Simulation summary

At the HSE06 level, CuO8V3 (Cm) shows a calculated energy gap of 0.38 eV. At the r2SCAN shifted to the HSE06 gap level, B15K7O30SrY2 (R32) shows a direct absorption edge (α = 1 μm⁻¹) of 6.90 eV, a calculated optical absorption onset relative to Eg of 0.68 eV, a direct absorption edge (α = 10 μm⁻¹) of 8.01 eV, a coefficient of direct absorption for 589 nm light of 0.00 per μm and an ideal PCE at 0.5 μm absorber thickness (direct transitions only) of 0.0 %. According to r²SCAN, As2CuO6 (C2/m) (temperature: 600 K) has a median mean free path of heat-carrying phonons of 16 nm, a median phonon group velocity (heat-carrying modes) of 3.9 km/s and a median phonon scattering time for heat-carrying modes of 3.9 ps. At the r2SCAN+U+rVV10 level, CsZn2MnI8 (R-3) shows a μ0M of 0.11 T and a Fermi-level spin polarization of 74 %. According to r2SCAN + spin-orbit coupling, AgBS2 (P21) has a SOC-corrected r2SCAN band gap of 1.87 eV. According to r²SCAN, Ba2CaCu2O8Tl2 (I4/mmm) has a D(EF) with spin-orbit interaction of 0.09 per eV per atom. At the r2SCAN with HSE06 band edges level, S on O's site in Sr2(NO3)(OH)3 (P-62m) (site 3f at 0.81 0 0, in equilibrium with the phases into which the crystal would decompose) (remark: further charges may be stable) shows a formation energy (charge +2, Fermi level at VBM) of 5.52 eV, a formation energy (charge +1, Fermi level at VBM) of 7.41 eV and a formation energy (charge 0, Fermi level at VBM) of 8.61 eV. At the r2SCAN+rVV10 level, the (100) surface of FeSeS (Pbca) (no spin) shows a surface formation energy of 1.18 J/m2.